hexagonal Ni₄CaO₈ (space group P6₃/mmc, hexagonal) by r2SCAN+U+rVV10 -> shear modulus 58 GPa, elastic modulus 148 GPa
tetragonal CuLaSi (space group I4₁md, tetragonal) by r2SCAN -> shear modulus 40.3 GPa, elastic modulus 105 GPa, Poisson ratio (ν) 0.30, calculated density 5.97 g/cm^3, bulk modulus 85.8 GPa, AU 0.03
tetragonal Cd₂SiTe₄ (space group I4̄2m, tetragonal) by r2SCAN+rVV10 -> shear modulus 12 GPa, elastic modulus 32 GPa
monoclinic Pd₃PbO₈ (space group Pm, monoclinic) by r2SCAN -> shear modulus 36 GPa, elastic modulus 92 GPa
Ba2PdPt3Al4 (space group P-4m2) by r2SCAN -> shear modulus 19.3 GPa, elastic modulus 53.7 GPa, Poisson ratio (ν) 0.39, calculated density 8.47 g/cm^3, bulk modulus 84.6 GPa, AU 3.0
Ag3Sc3ZrSe8 (space group R-3m) by r2SCAN -> shear modulus 16.2 GPa, elastic modulus 44.4 GPa, Poisson ratio (ν) 0.37, calculated density 5.61 g/cm^3, bulk modulus 56.6 GPa, AU 5.4
trigonal Ge₃N₄ (space group P3̄m1, trigonal) by r2SCAN -> shear modulus 73 GPa, elastic modulus 175 GPa; vs measured: Ge3N4 (γ, spinel, Fd-3m): shear modulus 141 GPa (nanoindentation)
orthorhombic AlCdCuS₃ (space group C222, orthorhombic) by r2SCAN+rVV10 -> shear modulus 27 GPa, elastic modulus 72 GPa